Simulation summary

Q: What does r²SCAN give for HfPdZn2 [No. 216]?
A: The plasma frequency is 4.30 eV, the rms Fermi velocity is 5.53 ×10⁵ m/s and the resistivity times mean free path is 15.6 ×10⁻¹⁶ Ω m².

Task: estimate the PET-OMat, harmonic, on a structure that the potential relaxed and DFT didn't result for SnRu2Se4 [No. 1].
Answer: lowest optical phonon at Γ (negative if imaginary) by a learned potential -15 cm⁻¹, highest phonon at Γ without the LO shift by a learned potential 273 cm⁻¹, lowest phonon among the waves that double the cell (negative if imaginary) by a learned potential -27 cm⁻¹, most imaginary phonon (negative, or 0 if there is none) by a learned potential -27 cm⁻¹ and top of the phonon spectrum by a learned potential 275 cm⁻¹

Q: What does PBEsol give for TiAuGa [No. 216] ((001)-plane biaxial strain: -1.2%)?
A: The computed band gap is 0.62 eV.

Task: estimate the r²SCAN result for a random solid solution of Zn0.125Cu0.875WO4 [No. 13] (remark: The cell didn't keep the structure that is given, since it was strained by 7%, so its values are those of a distorted form).
Answer: mean sizes of spin moments in atomic spheres (Cu) 0.68 μB